Calculated properties

RbBS2 in R-3c by HSE06 hybrid DFT → calculated smallest valence-to-conduction band separation at the same k-point 3.83 eV, calculated Eg (with SOC) 3.83 eV
Na4CuAgAs2 in C2/m by HSE06 hybrid DFT → calculated smallest valence-to-conduction band separation at the same k-point 1.32 eV, calculated Eg (with SOC) 1.28 eV
Tl3Fe2PaO6 in P-3m1 by r2SCAN+U → calculated smallest valence-to-conduction band separation at the same k-point 2.10 eV, calculated Eg (with SOC) 1.91 eV
aluminum titanate (Al2TiO5) in C2/c by HSE06 hybrid DFT → calculated smallest valence-to-conduction band separation at the same k-point 4.40 eV
Gd2TeSe2 in Immm by r2SCAN+rVV10 → calculated smallest valence-to-conduction band separation at the same k-point 1.70 eV, calculated Eg (with SOC) 1.59 eV
Ca3UN4 in P2/c by HSE06 hybrid DFT → calculated smallest valence-to-conduction band separation at the same k-point 2.89 eV, calculated Eg (with SOC) 2.72 eV, calculated SOC-corrected minimum direct gap 2.73 eV
Li4MnHfO6 in C2 by HSE06 hybrid DFT → calculated smallest valence-to-conduction band separation at the same k-point 4.32 eV, calculated Eg (with SOC) 4.02 eV
ordered Sn0.75Ge0.25O2 in Immm by GW (G0W0@r2SCAN) → calculated smallest valence-to-conduction band separation at the same k-point 3.37 eV, quasiparticle residue at the top of the valence band 0.77, QP renormalization factor Z_CBM 0.84, calculated Eg (with SOC) 3.37 eV, calculated SOC-corrected minimum direct gap 3.37 eV
molybdomenite (lead selenite) by r2SCAN+rVV10 → calculated smallest valence-to-conduction band separation at the same k-point 3.47 eV, calculated Eg (with SOC) 3.18 eV; vs experiment: band gap = 3.17 eV
CaLaFeVO6 in Pc by HSE06 hybrid DFT → calculated smallest valence-to-conduction band separation at the same k-point 2.38 eV
AuVS2 in R-3m by HSE06 hybrid DFT → calculated smallest valence-to-conduction band separation at the same k-point 0.90 eV
C12H11N3O4 in P2_1 by HSE06 hybrid DFT → calculated smallest valence-to-conduction band separation at the same k-point 2.74 eV, calculated Eg (with SOC) 2.74 eV
GdSb2O4Cl in P4/mmm by HSE06 hybrid DFT → calculated smallest valence-to-conduction band separation at the same k-point 2.47 eV, calculated Eg (with SOC) 1.63 eV
Cs2NdGdS4 in P-3m1 by HSE06 hybrid DFT (remark: 4f levels left out) → calculated smallest valence-to-conduction band separation at the same k-point 3.06 eV
titanium oxysulfate (TiO(SO4)) in Pnma by HSE06 hybrid DFT → calculated smallest valence-to-conduction band separation at the same k-point 3.77 eV, volumetric mass density 2.78 g/cm³, E_hull (compound itself excluded from the hull) -44 meV/atom; vs experiment: TiO(SO4) (phase not stated): density = 2.96 g/cm³